Simulation summary

Task: estimate the HSE06 result for wurtzite GeSi (space group P63mc).
Answer: calculated minimum direct energy gap 1.06 eV, mass density 3.91 g/cm^3 and energy above the convex hull of competing phases 32 meV per atom

Q: What does revPBE give for fluorite-type AuGa2?
A: The average DOS within approximately ±0.2 eV of the Fermi level is 0.334 states/eV per atom and the ⟨vF⟩ is 11.59 10⁵ m/s.

Q: What does HSE06 give for Sr2HfZrO6 (space group P21/c)?
A: The calculated VBM–CBM gap is 5.50 eV.

Q: What does PBEsol give for the (100) surface of Pd3Ag (space group I4/mmm) (5.8 Å film)?
A: The surface energy γ is 1.72 J/m^2.

Q: What does r2SCAN give for Ba2Pd (space group I4/mmm)?
A: The ΔHf is -0.38 eV/atom.

Q: What does PBEsol give for Mo3Al5 (space group P4/mmm)?
A: The lowest Γ-point phonon frequency excluding acoustic modes (imaginary reported as negative) is 95.28 cm⁻¹.

Q: What does r2SCAN+rVV10 give for lithium aluminium chloride (space group P-42c)?
A: The mass density is 1.96 g/cm^3, the energy above the convex hull of competing phases is -6 meV per atom and the atomisation energy per atom is 3.72 eV/atom.

Task: estimate the r2SCAN+rVV10 result for ferrous telluride (space group Cmme).
Answer: shear modulus 18 GPa and E-modulus 42 GPa

Task: estimate the r2SCAN result for NaAsSe2 (space group Pm) (gap: own, wavelength: 589, thickness: 500).
Answer: calculated absorption onset relative to the band gap 0.18 eV and calculated Kane energy at the minimum direct band gap 1.90 eV

Task: estimate the LDA result for Ru2Co3Cu5 (space group P-6m2) ((10-10) biaxial strain, ε = +2%).
Answer: magnetic moment 0.32 μB per atom

Task: estimate the r2SCAN result for 3C-SiC (space group F-43m).
Answer: magnetic moment 0.00 μB per atom

Q: What does HSE06@PBE give for GaNbC2 (space group P63mc) ((11-20) biaxial strain, ε = +1.5%)?
A: The calculated min. direct gap is 1.454 eV.